Computed values

1. (10-1)-oriented monoclinic Sc6Se5 surface in C2/m: r²SCAN (remark: on (10−1), next to Sc) Ea(NH3* dissociation, r2SCAN) 0.86 eV, E_ads(dissociated NH3, adjacent fragments, r2SCAN) -2.18 eV, ETS(NH3 dissociation, r²SCAN) -0.104 eV